[r2SCAN meta-GGA] rhombohedral Ti₃N (R-3c), (11-23)-oriented surface: E_vac − E_F = 4.04 eV
[r2SCAN meta-GGA] tetragonal LaNiPdSi₂ (I-4m2), (103)-oriented surface, outermost layer Ni, subsurface Si: E_vac − E_F = 3.68 eV
[HSE06 hybrid DFT] TaNbMoP3 (Cm), (010) surface, 8.2 Å film: E_vac − E_F = 4.20 eV
[r2SCAN meta-GGA] tetragonal Fe₅Al₆ (I4/mmm), (001)-oriented surface: E_vac − E_F = 3.44 eV
[r2SCAN meta-GGA] rhombohedral Ni₆ZnAl₈ (R-3), (10-11)-oriented surface, outermost layer Zn, subsurface Ni: E_vac − E_F = 4.25 eV
[r2SCAN meta-GGA] keutschite (AgCu₂AsS₄), (102)-oriented surface, outermost layer S, subsurface AgCu₂AsS₂: E_vac − E_F = 5.75 eV
[r2SCAN meta-GGA] tetragonal RhIn₂ (P4/mmm), (110)-oriented surface, outermost layer 2 In, subsurface Rh: E_vac − E_F = 3.89 eV
[r2SCAN meta-GGA] marcasite-type iron diselenide (Pnnm), (100)-oriented surface, outermost layer Se, subsurface Fe: E_vac − E_F = 5.40 eV